Simulation summary

Task: estimate the HSE06 result for KLiFeCl$_{5}$ in #15.
Answer: calculated E$_{g}$ (direct) 2.92 eV

Q: What does r2SCAN0 give for double perovskite Sr2AlTaO6 in Fm-3m?
A: The calculated E$_{g}$ (direct) is 6.42 eV, the calculated SOC-corrected band gap is 6.32 eV, the mass per unit volume is 6.85 g cm⁻³ and the ΔE vs. competing phases is -59 meV atom⁻¹.

Q: What does HSE06 give for Li$_{3}$PaBr$_{8}$ in #166?
A: The calculated E$_{g}$ (direct) is 2.61 eV, the calculated SOC-corrected band gap is 2.36 eV and the calculated min. direct gap (incl. SOC) is 2.37 eV.

Task: estimate the HSE06 result for Ba$_{2}$AuO$_{2}$Br in #166.
Answer: calculated E$_{g}$ (direct) 3.48 eV, calculated SOC-corrected band gap 3.36 eV and calculated min. direct gap (incl. SOC) 3.36 eV

Q: What does HSE06 give for LiYCr$_{2}$O$_{8}$ in #119?
A: The calculated E$_{g}$ (direct) is 3.45 eV and the calculated SOC-corrected band gap is 3.45 eV.

Q: What does HSE06 give for C$_{28}$H$_{16}$Cu$_{2}$F$_{8}$N$_{2}$O$_{10}$ in #2?
A: The calculated E$_{g}$ (direct) is 4.24 eV.

Q: What does r2SCAN+rVV10 give for Rb$_{2}$DyYTe$_{4}$ in #10 (remark: 4f levels left out)?
A: The calculated E$_{g}$ (direct) is 1.59 eV, the calculated SOC-corrected band gap is 1.29 eV and the calculated min. direct gap (incl. SOC) is 1.29 eV.

Task: estimate the HSE06 result for AcNbO$_{4}$ in #14.
Answer: calculated E$_{g}$ (direct) 5.81 eV

Task: estimate the HSE06 result for KLuFeO$_{3}$ in #63.
Answer: calculated E$_{g}$ (direct) 2.59 eV

Task: estimate the HSE06 result for CaSnWO$_{6}$ in #163.
Answer: calculated E$_{g}$ (direct) 4.23 eV, calculated SOC-corrected band gap 4.10 eV and calculated min. direct gap (incl. SOC) 4.19 eV

Q: What does HSE06 give for Zn$_{2}$Sn$_{3}$O$_{8}$ in #186?
A: The calculated E$_{g}$ (direct) is 3.31 eV, the calculated SOC-corrected band gap is 3.24 eV and the calculated min. direct gap (incl. SOC) is 3.31 eV.

Q: What does HSE06 give for spinel CdRh$_{2}$O$_{4}$?
A: The calculated E$_{g}$ (direct) is 2.75 eV and the calculated SOC-corrected band gap is 2.76 eV.

Q: What does HSE06 give for Ce2BeS4 in P21/m?
A: The calculated E$_{g}$ (direct) is 1.92 eV.

Q: What does HSE06 give for CaCu(SeO3)2 in C2/c?
A: The calculated E$_{g}$ (direct) is 3.97 eV.

Q: What does HSE06 give for Tl$_{2}$AcNpSe$_{4}$ in #10?
A: The calculated E$_{g}$ (direct) is 2.19 eV.

Q: What does HSE06 give for Cs$_{2}$LiBiF$_{6}$ in #225?
A: The calculated E$_{g}$ (direct) is 6.84 eV, the calculated SOC-corrected band gap is 4.96 eV and the calculated min. direct gap (incl. SOC) is 5.53 eV.

Q: What does HSE06 give for Na2TiOS2 in P21/c?
A: The calculated E$_{g}$ (direct) is 3.65 eV and the calculated SOC-corrected band gap is 3.65 eV.

Task: estimate the PBE+D3 result for chromium(II) fluoride in #14 (remark: D3 may have made this false).
Answer: calculated E$_{g}$ (direct) 1.37 eV

Task: estimate the HSE06 result for ScAl$_{3}$N$_{4}$ in #38.
Answer: calculated E$_{g}$ (direct) 4.38 eV

Task: estimate the HSE06 result for C$_{12}$H$_{10}$Cl$_{3}$NO$_{3}$S in #11.
Answer: calculated E$_{g}$ (direct) 4.81 eV and calculated SOC-corrected band gap 4.81 eV

Q: What does HSE06 give for MgCd$_{3}$Cl$_{8}$ in #166?
A: The calculated E$_{g}$ (direct) is 5.11 eV and the calculated SOC-corrected band gap is 5.10 eV.

Task: estimate the r2SCAN+U result for KPb$_{2}$Mg$_{2}$V$_{3}$O$_{12}$ in #142.
Answer: calculated E$_{g}$ (direct) 2.86 eV

Task: estimate the HSE06 result for Mg$_{2}$Ge$_{2}$As$_{3}$P in #5.
Answer: calculated E$_{g}$ (direct) 1.78 eV and calculated SOC-corrected band gap 1.74 eV

Q: What does HSE06 give for Sr$_{2}$YSbO$_{6}$ in #148?
A: The calculated E$_{g}$ (direct) is 5.89 eV, the calculated SOC-corrected band gap is 5.73 eV and the calculated min. direct gap (incl. SOC) is 5.89 eV.